VMn₃Ir₁₂ intermetallic in No. 123 | r2SCAN | sizes of spin moments (with spin-orbit coupling, V): 0.18 μB | sizes of spin moments (with spin-orbit coupling, Mn): 3.45 μB | net spin moment (with spin-orbit coupling): 2.83 μB per formula unit
Cu2HfTe2S in C2/m | r2SCAN | elastic constant (C46): 1.6 GPa